Simulation summary

* trigonal SnPb2STe2 (P3m1), -0.8% (0001) biaxial strain: PBEsol lowest zone-centre optic mode frequency (negative when imaginary) 41.25 cm⁻¹
* monoclinic NaHS (P2_1/m), with the lattice vectors of NaHSe: AM05 lowest zone-centre optic mode frequency (negative when imaginary) 79.72 cm⁻¹
* rhombohedral ZnMg6O7 (R-3m), under 8 GPa: PBEsol lowest zone-centre optic mode frequency (negative when imaginary) 96.52 cm⁻¹, average lattice thermal conductivity at 300 K 23.12 W m-1 K-1, κph(300 K) perpendicular to the c axis 27.82 W m-1 K-1, c-axis lattice thermal conductivity at 300 K 13.71 W m-1 K-1, κl,avg (300 K, no isotope scattering) 25.09 W m-1 K-1
* zinc-blende HgSe, under biaxial strain of +2% in the (110) plane, other dimensions fixed: PBEsol lowest zone-centre optic mode frequency (negative when imaginary) 110.3 cm⁻¹
* tetragonal Al7AgY2 (P-4m2): PET-MAD-S 1.6 (machine-learned potential) lowest zone-centre optic mode frequency (negative when imaginary) 50.71 cm⁻¹
* tetragonal Pb6ZnBa (P4/mmm): PET-MAD-S 1.6 (machine-learned potential) lowest zone-centre optic mode frequency (negative when imaginary) 16.83 cm⁻¹
* roquesite (InCuS2), +3% (001) biaxial strain: LDA lowest zone-centre optic mode frequency (negative when imaginary) 73.09 cm⁻¹
* B3GaP4 (P3m1): SevenNet-0 (machine-learned potential) lowest zone-centre optic mode frequency (negative when imaginary) 87.13 cm⁻¹
* tetragonal InZnAg2 (I-4m2): MACE-MPA-0 (machine-learned potential) lowest zone-centre optic mode frequency (negative when imaginary) 67.40 cm⁻¹
* InB3As4 (Cm): PBEsol lowest zone-centre optic mode frequency (negative when imaginary) 40.50 cm⁻¹
* Ga2SbB2P5 (Cm): r2SCAN lowest zone-centre optic mode frequency (negative when imaginary) 60.51 cm⁻¹
* tetragonal AgRu4Nb3 (I4/mmm): PBEsol lowest zone-centre optic mode frequency (negative when imaginary) 87.65 cm⁻¹, ρph(300 K) in the ab plane 41.99 μΩ-cm, phonon-induced electrical resistivity in the c direction at 300 K 43.24 μΩ-cm, λep 0.561, electronic MFP λe (T = 300 K) 17.65 nm
* trigonal WSi5C6 (P3m1): PET-MAD-S 1.6 (machine-learned potential) lowest zone-centre optic mode frequency (negative when imaginary) 87.55 cm⁻¹
* Cs2SrCdCl6 (Fm-3m): r²SCAN+D3(BJ) lowest zone-centre optic mode frequency (negative when imaginary) -28.36 cm⁻¹, average high-frequency dielectric constant 2.751, orientationally averaged refractive index in the long-wavelength limit 1.659, extraordinary minus ordinary refractive index 0.000
* orthorhombic Hg2Mg5S6Se (Imm2): PET-OMat-S (machine-learned potential) lowest zone-centre optic mode frequency (negative when imaginary) 22.33 cm⁻¹
* hexagonal W2C3 (P6_3/mmc), with the lattice vectors of W2N3: rVV10 lowest zone-centre optic mode frequency (negative when imaginary) -32.82 cm⁻¹
* rhombohedral Al5Ga3Sb8 (R3m): PET-OMAD-S (machine-learned potential) lowest zone-centre optic mode frequency (negative when imaginary) 24.30 cm⁻¹, average lattice thermal conductivity at 300 K 25.53 W m-1 K-1, κph(300 K) perpendicular to the c axis 27.37 W m-1 K-1, c-axis lattice thermal conductivity at 300 K 21.84 W m-1 K-1, κl,avg (300 K, no isotope scattering) 25.94 W m-1 K-1
* W3MoCo2 (Fmm2): PBEsol lowest zone-centre optic mode frequency (negative when imaginary) 62.52 cm⁻¹, λep 0.786, electronic MFP λe (T = 300 K) 1.922 nm
* tetragonal NiCuP (P4/nmm): PET-OMat-S (machine-learned potential) lowest zone-centre optic mode frequency (negative when imaginary) 63.77 cm⁻¹
* trigonal Mo3VN4 (P-3m1): MACE-MPA-0 (machine-learned potential) lowest zone-centre optic mode frequency (negative when imaginary) 113.0 cm⁻¹
* L21 AlFeCo2, ε_[111] = +0.75%, uniaxial: EAM (force field) lowest zone-centre optic mode frequency (negative when imaginary) 188.7 cm⁻¹
* tetragonal Na2Li2SeTe (P4mm): PET-OMat-S (machine-learned potential) lowest zone-centre optic mode frequency (negative when imaginary) -149.2 cm⁻¹
* orthorhombic AlV5 (Cmmm): PBEsol lowest zone-centre optic mode frequency (negative when imaginary) 146.2 cm⁻¹
* cubic Pd7V (Fm-3m): HSE06 lowest zone-centre optic mode frequency (negative when imaginary) 83.56 cm⁻¹
* SrN3Br (P21/m): r2SCAN lowest zone-centre optic mode frequency (negative when imaginary) 75.22 cm⁻¹, average high-frequency dielectric constant 3.227, orientationally averaged refractive index in the long-wavelength limit 1.796
* tetragonal ZnBeSi2Sb4 (I-4): r2SCAN lowest zone-centre optic mode frequency (negative when imaginary) 72.52 cm⁻¹
* YAl2 (P6/mmm), +2% biaxial strain in the (0001) plane, other dimensions held: LDA lowest zone-centre optic mode frequency (negative when imaginary) 152.7 cm⁻¹
* trigonal PtZrHfSe6 (P3m1): rVV10 lowest zone-centre optic mode frequency (negative when imaginary) 20.45 cm⁻¹
* rhombohedral Al2YCNO (R-3m), with the lattice vectors of ScAl2CNO: MACE-MPA-0 (machine-learned potential) lowest zone-centre optic mode frequency (negative when imaginary) 93.74 cm⁻¹
* CuC4N2H4Cl2 (C2/m), at 3 GPa: rVV10 lowest zone-centre optic mode frequency (negative when imaginary) 107.0 cm⁻¹
* cubic InScLiCa (F-43m): HSE06 lowest zone-centre optic mode frequency (negative when imaginary) 129.8 cm⁻¹
* tetragonal SnBeLi2Se4 (I-4): r2SCAN lowest zone-centre optic mode frequency (negative when imaginary) 77.46 cm⁻¹, average high-frequency dielectric constant 5.522, orientationally averaged refractive index in the long-wavelength limit 2.350, extraordinary minus ordinary refractive index 0.106